YAuTe2 (space group Amm2); r²SCAN + SOC (remark: The undoped crystal's own electrons and holes change the coefficient by 10 μV/K or more up to 10²¹ per cm³ at 300 K, up to 10²¹ at 600 K and up to 10²¹ at 900 K, and the second set's often at heavier doping and lower temperature too. Those values, of which some even have their sign reversed, hang on the overlap, and on giving electrons and holes the same relaxation time. r2SCAN can close a real gap. HSE06 gives these bands no gap); undoped conductivity over relaxation time (300 K) 480 ×10¹⁸ per Ω m s; undoped conductivity over relaxation time (600 K) 480 ×10¹⁸ per Ω m s; undoped conductivity over relaxation time (900 K) 470 ×10¹⁸ per Ω m s
AgAsSe3F6 (space group C2/m); r²SCAN + SOC; undoped conductivity over relaxation time (900 K) 5.3e-05 ×10¹⁸ per Ω m s